First-principles data

r²SCAN+rVV10 gives Ba₈BiBr₄Sb₃ (R-3m) a mean net atomic charge of Ba from Bader analysis of 1.35 e, a mean net atomic charge of Bi from Bader analysis of -1.79 e, a mean net atomic charge of Sb from Bader analysis of -1.84 e and a mean net atomic charge of Br from Bader analysis of -0.87 e. r²SCAN predicts that HfCuIn (Cmcm) has a mean net atomic charge of Hf from Bader analysis of 1.12 e, a mean net atomic charge of Cu from Bader analysis of -0.73 e and a mean net atomic charge of In from Bader analysis of -0.39 e.